1. ScGa3N4 in Cm, no. 8, Ga_N defect, 2a site (0.31, 0, 0.3), most favorable growth conditions for the defect: r²SCAN with HSE06 band edges (remark: further charges may be stable) E_f(q = +1, EF = E_VBM) 2.15 eV, E_f(q = 0, EF = E_VBM) 4.10 eV, E_f(q = -1, EF = E_VBM) 6.64 eV
2. CaMgSe2 in R-3m, no. 166, Mg_i defect, optimal growth conditions for forming the defect: r²SCAN with HSE06 band edges (remark: further charges may be stable) E_f(q = +2, EF = E_VBM) -1.74 eV, E_f(q = +1, EF = E_VBM) 0.79 eV, E_f(q = 0, EF = E_VBM) 4.06 eV
3. kyanite-type Al2GeO5 in P-1, no. 2, Mg_Al defect, 2i, frac. coords. 0.45 0.71 0.7, growth conditions minimizing the defect's E_form: r²SCAN with HSE06 band edges (remark: further charges may be stable) E_f(q = 0, EF = E_VBM) 1.94 eV, E_f(q = -1, EF = E_VBM) 3.25 eV
4. 6H-perovskite Ba3MgSb2O9, Sm_Ba defect, Wyckoff position 2b at (0, 0, 0.25), most favourable chemical potential limit for the defect: r²SCAN with HSE06 band edges E_f(q = +1, EF = E_VBM) -1.42 eV, E_f(q = -1, EF = E_VBM) 7.12 eV